Simulation summary

[HSE06 + SOC] gallium arsenide/GaAsP (12.5% P) heterojunction, strained to GaAs (110): electron barrier from the first layer into the second = 0.0469 eV, hole barrier from the first layer into the second = 0.0354 eV, calculated first layer's gap = 1.30 eV, calculated second layer's gap = 1.39 eV
[HSE06 + SOC] Si0.625Ge0.3125Sn0.0625/Si on Si(001): electron barrier from the first layer into the second = -0.090 eV, hole barrier from the first layer into the second = 0.548 eV, calculated first layer's gap = 0.665 eV, calculated second layer's gap = 1.123 eV
[HSE06 + SOC] In0.25Ga0.75As0.5Sb0.5/AlAs0.4375Sb0.5625 on GaSb(001): electron barrier from the first layer into the second = 0.642 eV, hole barrier from the first layer into the second = 0.414 eV, calculated first layer's gap = 0.246 eV, calculated second layer's gap = 1.303 eV
[a dielectric-dependent hybrid + SOC] La0.5Y0.5Ga0.75Lu0.25O3/CaZr0.75Hf0.25O3 on Sr0.5Ca0.5Hf0.5Sn0.5O3(001) (remark: this method failed a lab check: barrier for electrons): electron barrier from the first layer into the second = -0.121 eV
[HSE06 + SOC] magnesium selenide/HgMgSe (68.75% Hg) heterojunction, strained to CdS₀.₃₇₅Se₀.₆₂₅ (001): electron barrier from the first layer into the second = -1.783 eV, hole barrier from the first layer into the second = -0.959 eV, calculated first layer's gap = 3.445 eV, calculated second layer's gap = 0.702 eV
[HSE06 + SOC] gallium antimonide/AlAsSb (81.25% Sb) heterojunction, strained to GaSb (001): electron barrier from the first layer into the second = 0.316 eV, hole barrier from the first layer into the second = 0.535 eV, calculated first layer's gap = 0.589 eV, calculated second layer's gap = 1.441 eV
[HSE06 + SOC] AlAs0.4375Sb0.5625/InAs0.8125P0.1875 on In0.5Al0.5As(001): electron barrier from the first layer into the second = -0.974 eV, hole barrier from the first layer into the second = 0.0220 eV, calculated first layer's gap = 1.46 eV, calculated second layer's gap = 0.511 eV
[HSE06 + SOC] InAlAs (62.5% In)/In₀.₅₆₂₅Al₀.₀₆₂₅Ga₀.₃₇₅As heterojunction, strained to InP (001): electron barrier from the first layer into the second = -0.319 eV, hole barrier from the first layer into the second = -0.138 eV, calculated first layer's gap = 1.149 eV, calculated second layer's gap = 0.691 eV
[HSE06 + SOC] In₀.₁₂₅Al₀.₈₇₅As₀.₄₃₇₅Sb₀.₅₆₂₅/AlAsSb (56.25% Sb) heterojunction, strained to InP (001): electron barrier from the first layer into the second = -0.023 eV, hole barrier from the first layer into the second = 0.100 eV, calculated first layer's gap = 1.403 eV, calculated second layer's gap = 1.480 eV
[a dielectric-dependent hybrid + SOC] β-(Al₀.₁₂₅Ga₀.₈₇₅)₂O₃/β-(Al₀.₇₅Ga₀.₂₅)₂O₃ heterojunction, strained to β-Al₀.₇₅Ga₁.₂₅O₃ (010): electron barrier from the first layer into the second = 1.27 eV, calculated first layer's gap = 5.42 eV, calculated second layer's gap = 6.86 eV
[HSE06 + SOC] AlAs0.375P0.625/GaAs on GaAs(001): electron barrier from the first layer into the second = 0.188 eV, hole barrier from the first layer into the second = -0.779 eV, calculated first layer's gap = 1.895 eV, calculated second layer's gap = 1.304 eV
[HSE06 + SOC] InAlAs (93.75% In)/GaAsSb (75% Sb) heterojunction, strained to GaSb (001): electron barrier from the first layer into the second = 0.498 eV, hole barrier from the first layer into the second = -0.532 eV, calculated first layer's gap = 0.359 eV, calculated second layer's gap = 0.325 eV